Calculated properties

At the LDA level, Ru3Ga2Al (010) (space group Cmmm, #65) (6.3 Å thick film) (remark: doubtful: it includes the strain energy of another functional's geometry) shows a γ_surf of 2.15 J/m^2.
According to HISS, Cd2HgS2Te (100) (space group Imm2, #44) (12.9 Å thick film) (remark: doubtful: it includes the strain energy of another functional's geometry) has a γ_surf of 0.29 J/m^2.
At the r2SCAN level, AgMgO2 (130) (space group Cmmm, #65) (a half layer of AgMg termination above O) shows a γ_surf of 1.19 J/m^2.
According to r2SCAN, LuZrGe4 (115) (space group Amm2, #38) has a γ_surf of 1.39 J/m^2.
At the HSE06 level, AgAl5 (10-10) (space group P-3m1, #164) (7.4 Å thick film) (remark: doubtful: it includes the strain energy of another functional's geometry) shows a γ_surf of 0.88 J/m^2.
At the r2SCAN level, Sr8MnHf7N16 (021) (space group C2/m, #12) shows a γ_surf of 1.35 J/m^2.
At the r²SCAN+rVV10 level, yttrium iridate (111) (space group Fd-3m, #227) shows a γ_surf of 1.67 J/m^2.
According to r2SCAN, the (01-15) surface of K2SrCr2O8 (space group R-3m) (ending in O over 2 O) has a γ_surf of 0.36 J/m^2.
At the r2SCAN level, the (110) surface of L12 NiPt3 (space group Pm-3m) (ending in half a plane of NiPt over 2 Pt) shows a γ_surf of 2.05 J/m^2.
According to r2SCAN, antiperovskite Fe3PdN (310) has a γ_surf of 1.92 J/m^2.
According to r²SCAN+rVV10, AlAs7 (110) (space group P2_13, #198) (remark: perhaps lowered by a distortion) has a γ_surf of 0.28 J/m^2.
According to r²SCAN+rVV10, Pd8Au7In3 (010) (space group Amm2, #38) has a γ_surf of 1.62 J/m^2.
At the r2SCAN level, BaIn2O4 (10-12) (space group P6_3, #173) (remark: perhaps lowered by a distortion) shows a γ_surf of 0.92 J/m^2.
According to r2SCAN, Hf3CN2 (105) (space group Immm, #71) has a γ_surf of 2.03 J/m^2.
At the PBEsol level, Na7Au9S8 (010) (space group C2, #5) (remark: perhaps lowered by a distortion) shows a γ_surf of 0.39 J/m^2.
According to r2SCAN, ω-hafnium metal (0001) (a half layer of Hf termination above 2 Hf) has a γ_surf of 2.24 J/m^2.
According to r2SCAN, SrTi2O5 (201) (space group C2, #5) has a γ_surf of 1.02 J/m^2.
At the SevenNet-l3i5 (machine-learned potential) level, HfZr3NbN5 (010) (space group Imm2, #44) (4.5 Å thick film) shows a γ_surf of 1.21 J/m^2.
At the r2SCAN level, beta-copper(II) diphosphate (110) (space group C2/m, #12) (O termination above O and Cu) shows a γ_surf of 0.55 J/m^2.
According to r²SCAN+rVV10, Hg4Te3Se (010) (space group Pmn2_1, #31) (Hg2Te2 termination above HgTeSe) has a γ_surf of 0.23 J/m^2.
According to r2SCAN, Y5Si4 (010) (space group Pnma, #62) has a γ_surf of 1.13 J/m^2.
At the r2SCAN level, the (100) surface of CeU3O8 (space group Cmmm) shows a γ_surf of 1.06 J/m^2.
At the PBEsol level, RaAs2O6 (10-11) (space group P-31m, #162) (10.4 Å thick film) (remark: doubtful: the cell isn't fully relaxed) shows a γ_surf of 0.56 J/m^2.
According to r2SCAN, the (110) surface of GaAlTeO6 (space group P42nm) (ending in 3 O over Ga2Al2Te2O6) has a γ_surf of 1.47 J/m^2.
According to r2SCAN, Ni2CuZn3 (101) (space group P4/mmm, #123) (NiZn termination above CuZn) has a γ_surf of 1.81 J/m^2.
At the r2SCAN level, the (213) surface of CoNiBe2 (space group I4/mmm) (no spin) shows a γ_surf of 3.34 J/m^2.
According to r2SCAN, the (10-11) surface of C40 TaSi2 (space group P6422) has a γ_surf of 1.99 J/m^2.
According to r²SCAN+SOC, Ca5Zn4Ga (101) (space group P4/mmm, #123) (7.1 Å thick film) (remark: doubtful: it includes the strain energy of another functional's geometry) has a γ_surf of 0.92 J/m^2.
At the HSE06 level, MgHf4InN2 (11-20) (space group P-6m2, #187) (8.0 Å thick film) (remark: doubtful: it includes the strain energy of another functional's geometry) shows a γ_surf of 1.86 J/m^2.
At the r2SCAN level, Hf4PdCu (110) (space group P4/mmm, #123) shows a γ_surf of 1.98 J/m^2.
According to PET-MAD-S 1.6 (machine-learned potential), YIrGe (010) (space group Pnma, #62) (8.5 Å thick film) has a γ_surf of 1.65 J/m^2.
According to r²SCAN+rVV10, the (110) surface of AgHg2BSe4 (space group I-42m) has a γ_surf of 0.36 J/m^2.